PtIn4 (space group Im-3m) by HSEsol → unit cell volume (10 atoms) 243.3 Å³
fcc iridium by DFT (PBEsol) → unit cell volume (4 atoms) 56.38 Å³, volume per atom 14.09 Å³
ZrCoAs (space group No. 216) by r2SCAN meta-GGA → unit-cell volume 195.7 Å³, number of formula units Z 4
YIr (space group No. 225) by r2SCAN meta-GGA → cell volume 180.6 Å³, number of formula units Z 4, volume per atom 22.58 Å³
cubic silver oxide (space group No. 224) by revTPSS → unit cell volume 107.2 Å³, number of atoms in the cell 6
Cs2BrI (space group No. 123) by DFT (PBE) → cell volume V (4 atoms) 224.2 Å³
Ba2AgBi (space group No. 225) by r2SCAN meta-GGA → unit cell volume 597.0 Å³, number of atoms in the cell 16, volume per atom 37.31 Å³
Mg3WO6 (space group No. 148) by r2SCAN+U → volume of the conventional unit cell (hexagonal axes) 654.6 Å³, number of formula units Z 6